Simulation summary

At the optB86b-vdW level, GeSiSe3 in C2/m, #12 shows a mean atomic volume of 24.9 Å^3/atom. At the r2SCAN level, Cs2Al2O(AsO4)2 in P-1, #2 shows an electron effective mass at 13° from the normal to the bc plane of 0.47 m_e, a conduction-band effective mass 23° off the ac-plane normal of 0.49 m_e and an electron effective mass at 18° from [01−1] of 0.53 m_e. According to HSE12, the (0 1 0) facet of Cs-Pd-Bi compound Cs2PdBi2 in Cmcm, #63 (film thickness 15.1 Å) has a computed lowest direct bandgap of 1.435 eV. At the r2SCAN level, TiCo3Al2 in Cmmm shows a stiffness matrix element C11 of 347 GPa, a stiffness matrix element C12 of 69.0 GPa, a stiffness matrix element C13 of 97.3 GPa, a stiffness matrix element C22 of 347 GPa, a stiffness matrix element C23 of 94.8 GPa and a stiffness matrix element C33 of 341 GPa. At the r2SCAN+SOC level, RhPd14Ag in Amm2 shows an orbital moment μ_L of Ag for b-axis magnetisation of 0.004 Bohr magnetons and a m_orb(Ag) for M ∥ c of 0.004 Bohr magnetons. At the r2SCAN+rVV10 level, CdZnTeSe in R3m, #160 (at 300 kelvin) shows a median heat-carrier MFP of 100 nm, a median speed of heat-carrying phonons of 1.9 km s⁻¹ and a median lifetime of the phonons responsible for heat conduction of 53 ps. According to PBEsol, NbS (niobium monosulfide) in P-6m2, #187 has a lowest zone-centre optic mode frequency (negative when imaginary) of 362.9 cm^-1. According to r2SCAN, RbTlRhF6 in P312 has a total magnetic moment per atom of 0.00 μ_B/atom. At the r2SCAN level, Cr2VTe4 in C2/m shows a formation energy per atom of -0.51 eV/atom. At the r2SCAN level, SrZnOTe in P63mc, #186 shows a F_vib including zero-point energy at 50 K of 33 meV per atom, a F_vib including zero-point energy at 100 K of 29 meV per atom, a F_vib including zero-point energy at 200 K of 8 meV per atom, a F_vib including zero-point energy at 298 K of -23 meV per atom, a F_vib including zero-point energy at 600 K of -160 meV per atom and a F_vib including zero-point energy at 1000 K of -400 meV per atom. According to r2SCAN+rVV10 with HSE06 band edges, a Pa interstitial in rubidium protactinium sulfide RbPaS3 in Pm-3m, #221 (remark: further charges may be stable) has a 0–0 transition energy for hole capture starting from charge state +2 of 1.19 eV, a reorganisation energy λ for hole capture by a centre of charge +2 of 0.25 eV, a PL peak position for radiative hole capture by the +2 charge state of 0.94 eV and a PL band width W(300 K) for hole capture by the +2 state of 0.27 eV. At the r2SCAN level, the (0 1 0) facet of ordered Ga0.2Al0.8P in Imm2, #44 (AlP-terminated, with AlP and GaP beneath, from the bulk band edges) shows a surface IP of 5.85 eV.